Calculated properties

[DFT (PBEsol)] hexagonal VCu3 (P63/mmc) (remark: not the ground state): lowest optical phonon at the zone centre (negative if imaginary) = 97.88 cm⁻¹
[the study of a defect (r2SCAN, along one configuration coordinate)] rhombohedral Sc2O3 (R-3c), P(O): width of the defect's emission band at half its height, at 300 K = 0.57 eV, defect's Huang-Rhys factor = 12.1
[r2SCAN meta-GGA] monoclinic CoRuFe16 (C2/m): density of states within about 0.4 eV of the Fermi level = 1.569 states/eV per atom
[r2SCAN with HSE06 band edges] cubic Hf3N4 (I-43d), interstitial Hf, in equilibrium with the phases into which the crystal would decompose (remark: further charges may be stable): formation energy with Fermi level at valence band top (charge -2) = 19.94 eV
[MS-PBEl] orthorhombic YPt2Ge (Pnma), (110) slab, 7.6 Å thin film: work function = 4.1 eV
[r2SCAN meta-GGA] tetragonal Y3ScMg2 (P4/mmm): net moment = 0.0 μB per atom
[r2SCAN shifted to the HSE06 gap] monoclinic BaScBSe4 (P21/m): refractive index at 589 nm (at 37° from c) = 2.72, refractive index at 589 nm (at 19° from a) = 2.89, refractive index at 589 nm (along b) = 2.92
[r2SCAN meta-GGA] orthorhombic HfNbN2 (Pbcm), (110) slab, 8.0 Å thin film: surface energy = 2.5 J/m²